Simulation summary

ScTaGe (scandium tantalum germanide) (P4/nmm, no. 129) by r²SCAN -> average formation energy E_f for a vacancy set 2.47 eV
FeCo4Al (C2/m) by r²SCAN -> average formation energy E_f for a vacancy set 1.64 eV
CoBe₃ intermetallic (P4/mmm, no. 123) by r²SCAN -> average formation energy E_f for a vacancy set 1.15 eV
Sc6Ni2Ge (Immm) by r²SCAN -> average formation energy E_f for a vacancy set 1.10 eV
BaPt₂Bi₂ intermetallic (P2₁/m, no. 11) by r²SCAN -> average formation energy E_f for a vacancy set 0.76 eV
Sr₂Cu₅Al₅ intermetallic (Amm2, no. 38) by r²SCAN -> average formation energy E_f for a vacancy set 1.05 eV
TiW intermetallic (Fd3̄m, no. 227) by r²SCAN -> average formation energy E_f for a vacancy set 2.37 eV
CaNiSi₃ (calcium nickel silicide) (Cmmm, no. 65) by r²SCAN -> average formation energy E_f for a vacancy set 1.68 eV
Dy₄Cu₃Ga intermetallic (Im3̄m, no. 229) by r²SCAN -> average formation energy E_f for a vacancy set 1.36 eV
MgAl2Ge2 (P-3m1) by r²SCAN -> average formation energy E_f for a vacancy set 1.30 eV